compound; space group; functional; volume by a learned potential, on a structure that it relaxed and DFT didn't [Å³ per atom]; formation energy by a learned potential, on a structure that it relaxed and DFT didn't [eV per atom]; energy above rivals by a learned potential, on a structure that it relaxed and DFT didn't [meV per atom]
LiGdPd14S16; Cm; a learned potential, on a structure that the potential relaxed and DFT didn't; 17.33; -0.590; 63